formula  space group  theory  result  experiment
tetragonal Ga10PtLa2  I4/mmm  r²SCAN  energy above hull 0.0 meV/atom; cohesive energy 3.86 eV/atom; states at Fermi level 0.21 per eV per atom; unenhanced Sommerfeld coefficient 6.5 mJ/(mol K²); density 7.64 g/cm³; formation energy with spin-orbit coupling -0.628 eV/atom  -
Mg6Pd5In  Immm  r²SCAN  energy above hull 15 meV/atom; cohesive energy 3.38 eV/atom; states at Fermi level 0.33 per eV per atom; unenhanced Sommerfeld coefficient 9.2 mJ/(mol K²); density 6.60 g/cm³  -
tetragonal Pt2Pd2Sr2P3  I-4m2  r²SCAN  energy above hull 0.0 meV/atom; cohesive energy 4.74 eV/atom; states at Fermi level 0.33 per eV per atom; unenhanced Sommerfeld coefficient 7.02 mJ/(mol K²); density 8.50 g/cm³; formation energy with spin-orbit coupling -1.023 eV/atom  -
orthorhombic AlZn2Pt5  Pbam  r²SCAN  energy above hull 12 meV/atom; cohesive energy 5.04 eV/atom; states at Fermi level 0.38 per eV per atom; unenhanced Sommerfeld coefficient 7.20 mJ/(mol K²); density 16.21 g/cm³; formation energy with spin-orbit coupling -0.638 eV/atom  -
orthorhombic Cr2PrB6  Immm  r²SCAN  energy above hull 27 meV/atom; states at Fermi level 0.33 per eV per atom; unenhanced Sommerfeld coefficient 6.93 mJ/(mol K²); density 5.94 g/cm³; net moment without 4f moments 0.00 μB per formula unit  -
tetragonal Mo5W4Sc  P4/mmm  r²SCAN  energy above hull 42 meV/atom; cohesive energy 6.37 eV/atom; states at Fermi level 0.51 per eV per atom; unenhanced Sommerfeld coefficient 12.1 mJ/(mol K²); density 12.91 g/cm³; formation energy with spin-orbit coupling 0.045 eV/atom  -
Rb4Y3PaSe8  R-3m  r2SCAN+rVV10  energy above hull 20 meV/atom; cohesive energy 4.71 eV/atom; states at Fermi level 0.40 per eV per atom; unenhanced Sommerfeld coefficient 15.2 mJ/(mol K²); density 5.02 g/cm³; formation energy with spin-orbit coupling -1.901 eV/atom  -
monoclinic Ga6PtMg2  C2/m  r²SCAN  energy above hull 85 meV/atom; cohesive energy 3.15 eV/atom; states at Fermi level 0.31 per eV per atom; unenhanced Sommerfeld coefficient 6.57 mJ/(mol K²); density 6.99 g/cm³; formation energy with spin-orbit coupling -0.246 eV/atom  -
orthorhombic Al3Ca  Pmmn  r²SCAN  energy above hull 56 meV/atom; cohesive energy 3.43 eV/atom; states at Fermi level 0.36 per eV per atom; unenhanced Sommerfeld coefficient 3.40 mJ/(mol K²); density 2.35 g/cm³  -
orthorhombic Ga3Co  Pnma  r²SCAN  energy above hull 53 meV/atom; cohesive energy 3.45 eV/atom; states at Fermi level 0.42 per eV per atom; unenhanced Sommerfeld coefficient 3.96 mJ/(mol K²); density 7.77 g/cm³  Ga3Co (tetragonal, P42/mnm): Sommerfeld coefficient 2.5 mJ/(mol K²)
tetragonal Co2FeSc3  P4/mmm  r²SCAN  energy above hull 82 meV/atom; cohesive energy 4.53 eV/atom; states at Fermi level 0.60 per eV per atom; unenhanced Sommerfeld coefficient 8.52 mJ/(mol K²); density 5.30 g/cm³  -
orthorhombic Ti2LaCaO6  Pmn21  r²SCAN  energy above hull 0.0 meV/atom; cohesive energy 6.75 eV/atom; states at Fermi level 0.27 per eV per atom; unenhanced Sommerfeld coefficient 6.4 mJ/(mol K²); density 5.23 g/cm³  -
tetragonal AlCu2MgLa  I-4m2  r²SCAN  energy above hull 65 meV/atom; cohesive energy 3.65 eV/atom; states at Fermi level 0.88 per eV per atom; unenhanced Sommerfeld coefficient 10.45 mJ/(mol K²); density 5.33 g/cm³  -
TaV2Si6  C222  r²SCAN  energy above hull 23 meV/atom; cohesive energy 5.47 eV/atom; states at Fermi level 0.48 per eV per atom; unenhanced Sommerfeld coefficient 10.17 mJ/(mol K²); density 6.31 g/cm³; formation energy with spin-orbit coupling -0.439 eV/atom  -
monoclinic MnZr2Si2  C2/m  r²SCAN  energy above hull 45 meV/atom; cohesive energy 5.60 eV/atom; states at Fermi level 0.39 per eV per atom; unenhanced Sommerfeld coefficient 4.60 mJ/(mol K²); density 5.80 g/cm³  -
orthorhombic InIr2Y6  Immm  r²SCAN  energy above hull 19 meV/atom; cohesive energy 5.27 eV/atom; states at Fermi level 0.70 per eV per atom; unenhanced Sommerfeld coefficient 14.85 mJ/(mol K²); density 7.23 g/cm³; formation energy with spin-orbit coupling -0.670 eV/atom  -
RuPtZnAl  F-43m  r²SCAN  energy above hull 28 meV/atom; cohesive energy 4.94 eV/atom; states at Fermi level 0.27 per eV per atom; unenhanced Sommerfeld coefficient 2.56 mJ/(mol K²); density 11.88 g/cm³; formation energy with spin-orbit coupling -0.666 eV/atom  -
LiY4S5  I4/m  r²SCAN  energy above hull 4 meV/atom; cohesive energy 5.51 eV/atom; states at Fermi level 0.29 per eV per atom; unenhanced Sommerfeld coefficient 6.9 mJ/(mol K²); density 4.19 g/cm³  -
tetragonal PtPdTi4  P4/mmm  r²SCAN  energy above hull 45 meV/atom; cohesive energy 5.36 eV/atom; states at Fermi level 0.53 per eV per atom; unenhanced Sommerfeld coefficient 7.50 mJ/(mol K²); density 8.58 g/cm³; formation energy with spin-orbit coupling -0.599 eV/atom  -
SrLaAu3  Cmcm  r²SCAN  energy above hull 13 meV/atom; cohesive energy 4.05 eV/atom; states at Fermi level 0.49 per eV per atom; unenhanced Sommerfeld coefficient 5.75 mJ/(mol K²); density 10.1 g/cm³; formation energy with spin-orbit coupling -0.852 eV/atom  -
tetragonal Zn2Pt9Hf  P4/mmm  r²SCAN  energy above hull 7 meV/atom; cohesive energy 5.68 eV/atom; states at Fermi level 0.70 per eV per atom; unenhanced Sommerfeld coefficient 19.8 mJ/(mol K²); density 18.8 g/cm³; formation energy with spin-orbit coupling -0.620 eV/atom  -
triclinic TcRbH2Cl8  P-1  r2SCAN+rVV10  energy above hull 52 meV/atom; cohesive energy 2.94 eV/atom; states at Fermi level 0.23 per eV per atom; unenhanced Sommerfeld coefficient 6.6 mJ/(mol K²); density 2.62 g/cm³  -
trigonal Zn8Mg3Y  P3m1  r²SCAN  energy above hull 16 meV/atom; cohesive energy 1.98 eV/atom; states at Fermi level 0.32 per eV per atom; unenhanced Sommerfeld coefficient 9.0 mJ/(mol K²); density 5.64 g/cm³  -
hexagonal Ni12Y2As7  P-6  r²SCAN  energy above hull 0.0 meV/atom; cohesive energy 4.56 eV/atom; states at Fermi level 0.51 per eV per atom; unenhanced Sommerfeld coefficient 25.4 mJ/(mol K²); density 8.20 g/cm³  -
monoclinic Cu2Pd8Si  C2/m  r²SCAN  energy above hull 58 meV/atom; cohesive energy 4.33 eV/atom; states at Fermi level 0.50 per eV per atom; unenhanced Sommerfeld coefficient 12.9 mJ/(mol K²); density 10.52 g/cm³  -
tetragonal La4SiAs2  I-42d  r2SCAN+rVV10  energy above hull 13 meV/atom; cohesive energy 5.28 eV/atom; states at Fermi level 1.03 per eV per atom; unenhanced Sommerfeld coefficient 16.94 mJ/(mol K²); density 6.22 g/cm³  -
MgRhIr2  Imma  r²SCAN  energy above hull 50 meV/atom; cohesive energy 5.59 eV/atom; states at Fermi level 0.77 per eV per atom; unenhanced Sommerfeld coefficient 7.24 mJ/(mol K²); density 14.84 g/cm³; formation energy with spin-orbit coupling -0.245 eV/atom  -
hexagonal RuFe3Nb2  P63/mmc  r²SCAN  energy above hull 54 meV/atom; cohesive energy 5.61 eV/atom; states at Fermi level 0.97 per eV per atom; unenhanced Sommerfeld coefficient 13.68 mJ/(mol K²); density 8.90 g/cm³  -
orthorhombic Al7Au2Y3  Cmmm  r²SCAN  energy above hull 52 meV/atom; cohesive energy 4.31 eV/atom; states at Fermi level 0.44 per eV per atom; unenhanced Sommerfeld coefficient 12.6 mJ/(mol K²); density 5.83 g/cm³; formation energy with spin-orbit coupling -0.632 eV/atom  -
tetragonal Cu2LaGeP  P4/nmm  r²SCAN  energy above hull 0.0 meV/atom; cohesive energy 4.54 eV/atom; states at Fermi level 0.10 per eV per atom; unenhanced Sommerfeld coefficient 1.20 mJ/(mol K²); density 7.13 g/cm³  -
orthorhombic ZnNiSr6  Amm2  r²SCAN  energy above hull 68 meV/atom; cohesive energy 2.12 eV/atom; states at Fermi level 0.82 per eV per atom; unenhanced Sommerfeld coefficient 15.44 mJ/(mol K²); density 3.00 g/cm³  -
tetragonal Co5Fe  P4/mmm  r²SCAN  energy above hull 74 meV/atom; cohesive energy 4.72 eV/atom; states at Fermi level 0.61 per eV per atom; unenhanced Sommerfeld coefficient 8.70 mJ/(mol K²); density 8.82 g/cm³  -